Simulation summary

At the DFT-r2SCAN level, ordered In0.5Ga0.5As (space group P3m1, #156) shows a unit cell volume (4 atoms) of 102.5 Å³ and a volume per atom of 25.63 Å³.

At the HSE06+D3 level, Cu2SrGeS4 (space group I-42m, #121) shows a unit-cell volume (Z = 2) of 310.9 Å³ and a volume per atom of 19.43 Å³.

At the DFT-PBEsol level, CuTaBr2F (space group Pmmm, #47) shows a unit cell volume (5 atoms) of 102.2 Å³ and a volume per atom of 20.44 Å³.

According to DFT-r2SCAN, Ga2Co (space group Fddd, #70) has a unit cell volume (Z = 8) of 317.3 Å³.